Crystal & Space group & Functional & Lead of the best altermagnetic order over the best other [meV per magnetic atom] \\
\hline
BaMnO2 & C2/c & r²SCAN & -11.8 \\